DFT results

Formula  Space group  Theory  Result
ZrFeNi$_4$  F$\bar{4}$3m, cubic  GGA-PBEsol  cell volume V (24 atoms) 293.9 Å³
Y$_{10}$CdAg  I4/mmm, tetragonal  HSE  unit cell volume 748.2 Å³; number of atoms in the cell 24
spinel CdSc$_2$S$_4$  -  optB88-vdW  unit cell volume 1254 Å³; number of atoms in the cell 56; volume per atom 22.39 Å³
SnZrO$_3$  Pm$\bar{3}$m, cubic  MACE-MPA-0 (machine-learned potential)  unit-cell volume 73.43 Å³; number of formula units Z 1
Ce$_2$TeI$_2$  R$\bar{3}$m, rhombohedral  r2SCAN+rVV10  volume of the unit cell (hexagonal axes, Z = 3) 564.6 Å³; volume per atom 37.64 Å³
PbCdSTe  R3m, rhombohedral  PET-OMat-S (machine-learned potential)  unit cell volume (hexagonal axes) 332.9 Å³; number of formula units Z 3; volume per atom 27.74 Å³
H$_4$NBr phase III  -  LDA  unit cell volume (Z = 2) 118.9 Å³
HgZn$_7$In$_{16}$O$_{32}$  P$\bar{4}$3m, cubic  r2SCANh  volume of the conventional unit cell 715.7 Å³; number of atoms in the cell 56
Zr$_3$Os$_3$Ge$_2$B  P$\bar{6}$2m, hexagonal  r²SCAN  unit cell volume (Z = 1) 138.8 Å³
Sr$_3$ZnO$_4$  Pm$\bar{3}$m, cubic  GGA-PBEsol  cell volume (Z = 1) 123.6 Å³
ScAgIn$_2$  Pm$\bar{3}$m, cubic  r²SCAN  unit cell volume 340.2 Å³; number of atoms in the cell 16; volume per atom 21.26 Å³
CdZnSe$_2$  I$\bar{4}$2d, tetragonal  GGA-PBE  unit cell volume 424.1 Å³; number of formula units Z 4
Sc4Ta2C5  P-3m1  r²SCAN  volume of the unit cell (22 atoms) 289.7 Å³; volume per atom 13.17 Å³
wurtzite InP  -  r²SCAN  unit cell volume (4 atoms) 102.9 Å³; volume per atom 25.72 Å³
ZrTaN$_3$  Pnma, orthorhombic  r²SCAN  conventional cell volume 212.4 Å³; number of atoms in the cell 20
Sc$_4$NbTe$_4$  C2/m, monoclinic  HSE  volume of the unit cell 464.5 Å³; number of formula units Z 2
Cd$_7$S$_2$Se$_5$  R$\bar{3}$m, rhombohedral  GGA-PBE  unit cell volume (hexagonal axes, 42 atoms) 961.4 Å³
NaBaCdSb  P4/nmm, tetragonal  GGA-PBEsol  unit cell volume (8 atoms) 250.6 Å³
YIrSn  P$\bar{6}$2m, hexagonal  r²SCAN  unit cell volume 189.9 Å³; number of atoms in the cell 9
Cd$_3$Zn$_3$S$_5$Se  Pmm2, orthorhombic  GGA-PBEsol  unit cell volume (Z = 1) 218.7 Å³; volume per atom 18.22 Å³
In$_3$GaP$_4$  P$\bar{4}$3m, cubic  GGA-PBEsol  unit cell volume 191.3 Å³; number of formula units Z 1; volume per atom 23.91 Å³
AgYSe$_2$  P3m1, trigonal  GGA-PBE  cell volume V 113.2 Å³; number of formula units Z 1; volume per atom 28.30 Å³
PtAlRhO$_6$  P$\bar{3}$1c, trigonal  r²SCAN  volume of the conventional unit cell (18 atoms) 176.8 Å³
ErCoAl  Amm2, orthorhombic  r²SCAN  volume of the unit cell 412.8 Å³; number of atoms in the cell 24; volume per atom 17.20 Å³
LaCr$_2$Si$_2$C  P4/mmm, tetragonal  GGA-PBEsol  volume of the unit cell 84.72 Å³; number of formula units Z 1
La$_4$CS$_2$  Cmmm, orthorhombic  optB88-vdW  volume of the conventional unit cell (14 atoms) 387.8 Å³
elpasolite Cs$_2$LiYBr$_6$  -  LDA  unit cell volume 1226 Å³; number of atoms in the cell 40; volume per atom 30.66 Å³
SrGeSe$_3$  C2/m, monoclinic  GGA-PBEsol  cell volume V (Z = 4) 540.6 Å³; volume per atom 27.03 Å³
InSc$_2$N$_3$  P3m1, trigonal  PET-OMAD-S (machine-learned potential)  unit cell volume 87.57 Å³; number of atoms in the cell 6
HgZn$_3$Se$_4$  P3m1, trigonal  HSE  volume of the unit cell 197.3 Å³; number of formula units Z 1
Al3GaSb4  P-43m  PET-OMat-S (machine-learned potential)  unit cell volume 241.6 Å³; number of atoms in the cell 8
MgTaBi  P4/nmm, tetragonal  LAK  unit-cell volume (Z = 2) 140.6 Å³; volume per atom 23.43 Å³